First-principles data

compound; symmetry; theory; Reuss-averaged bulk modulus BR at room temperature (r2SCAN+vdW) [GPa]
RbK2Na9Bi4; P4/mmm; r2SCAN+rVV10, Reuss's bound at 300 K; 17.2